crystal; space group; theory; remark; formation energy [eV per atom]; measured
AgIn12Bi3; P4/mmm, #123; r²SCAN; -; 0.04; -
Cs2Ba2AsSb; P4mm, #99; SCAN+rVV10; doubtful: it includes the strain energy of another functional's geometry; -0.90; -
Y3PdCu2; Cmmm, #65; r²SCAN; -; -0.44; -
PbHOBr; P6_3mc, #186; vdW-DF2; -; -1.28; -
Ni2GaSnAl; P2/m, #10; SevenNet-l3i5 (machine-learned potential); -; -0.41; -
GdPt4In; F-43m, #216; r²SCAN; -; -0.86; -
Hg2Ga2IBr; Pmc2_1, #26; r²SCAN+rVV10; -; -0.21; -
C13H15N3O2; P-1, #2; r²SCAN+rVV10; -; -0.17; -
MnRh2Se4; C2/m; r²SCAN+rVV10; -; -0.61; -
YThPd2; Amm2, #38; r²SCAN; -; -0.86; -
Er5Si3; P6_3/mcm, #193; r²SCAN+rVV10; -; -0.81; -
ZrWO4; C2/m, #12; r²SCAN+U; -; -2.86; -
In4GaP4Bi; Imm2, #44; r²SCAN; -; -0.27; -
Fe2Ru9Zn; P4/mmm; r²SCAN; doubtful; 0.20; -
Zn4AsNI2; I-4; r²SCAN; -; -0.36; -
LaNi2Cu3; P6/mmm; r²SCAN; -; -0.20; formation enthalpy = -107.5 kJ/mol (298 K)